Simulation summary

We ran r2SCAN+rVV10 with HSE06 band edges on zinc on the beryllium site (ZnBe) in ZnBeTe2 (Pmn2_1, No. 31) (at the chemical potential limit most favorable to the defect) and found that its E_f(q = 0, EF = E_VBM) is 0.04 eV.

When orthorhombic Ti3Sn is calculated with HSE03, the N(E) within ~0.2 eV of EF is 0.716 states/eV per atom.

When MnPtF6 (R-3, No. 148) is calculated with r2SCAN+U and HSE06, the ε∞ is 2.94, the ε_ion is 2.39, the refr. index is 1.71, the birefringence δ is 0.052, the below-bandgap Fresnel reflectance is 0.069 and the electronic polarizability is 9.92 Å³ per formula unit.

When ZrS2 on SnSe is calculated with r2SCAN+rVV10 (remark: unreliable, as it has next to no gap), the binding energy per unit area is 19.22 meV/Å², the van der Waals gap is 3.192 Å and the interface dipole is 0.614 eV.